Computed values

r2SCAN predicts that Ni4Al3Ge (R3) has an interband part of Im ε(ω) at a photon energy of 0.5 eV of 6.4, an interband part of Im ε(ω) at a photon energy of 0.75 eV of 14, an interband part of Im ε(ω) at a photon energy of 1 eV of 32, an interband part of Im ε(ω) at a photon energy of 1.25 eV of 30, an interband part of Im ε(ω) at a photon energy of 1.5 eV of 20 and an interband part of Im ε(ω) at a photon energy of 2 eV of 25.
WC predicts that the CdAl4Sb4S(11-20) surface (R3m, No. 160) (film thickness 8.7 Å) has a theoretical Eg of 1.09 eV.
r2SCAN with HSE06 band edges predicts that a missing dysprosium atom in DyPtSb (F-43m, No. 216) (remark: 4f levels left out) has an E(−/0) - E_VBM of 0.01 eV, an E_CBM - E(−/0) of 0.76 eV, an E(2−/−) - E_VBM of 0.05 eV, an E_CBM - E(2−/−) of 0.73 eV, an E(3−/2−) - E_VBM of 0.10 eV and an E_CBM - E(3−/2−) of 0.67 eV.
r2SCAN gives SrPdCuP2 (I-4m2, No. 119) a modulus of elasticity in shear of 54.6 GPa, an E-modulus of 139 GPa, a lateral contraction ratio ν of 0.27, a volumetric mass density of 6.20 g/cm^3, a bulk modulus under hydrostatic loading of 102 GPa and a universal elastic anisotropy index of 0.25.
r2SCAN+rVV10 gives ThPuBr6 (R-3) an unsigned on-site spin magnetic moment (Pu, w/ SOC) of 5.26 μB and a net μ_spin (SOC) of 5.84 μB per formula unit.
r2SCAN predicts that V3Ru (Cmcm, No. 63) has a modulus of elasticity in shear of 96.4 GPa, an E-modulus of 255 GPa, a lateral contraction ratio ν of 0.32, a volumetric mass density of 8.01 g/cm^3, a bulk modulus under hydrostatic loading of 240 GPa and a universal elastic anisotropy index of 0.54.
r2SCAN+rVV10 gives C14H10CdN6O6 (C2/c, No. 15) an electron effective mass along b of 10 m_e and an electron effective mass at 2° from the a axis of 11 m_e.
HSE06 predicts that Na2MgZrSeS3 (C2/m, No. 12) (ordering with C2/m symmetry, 44% of pairs unlike) has an energy relative to the Pm ordering of 0.096 meV atom⁻¹.
r2SCAN gives Ti4AuAlN2 (P-6m2, No. 187) a real part of the dielectric function at 633 nm of 1.5 and an optical dielectric constant (imaginary part, 633 nm) of 18.
r2SCAN+U predicts that K2NaNpCl6 (P21/c, No. 14) has a formation energy of -2.30 eV per atom.
r2SCAN predicts that Y6Fe2Cu (Immm) has an average net Bader charge per Y atom of 1.00 e, an average net Bader charge per Fe atom of -1.87 e and an average net Bader charge per Cu atom of -2.24 e.
r2SCAN predicts that 1T-ZrSe2 (P-3m1) has a net magnetic moment μ of 0.00 μB per atom.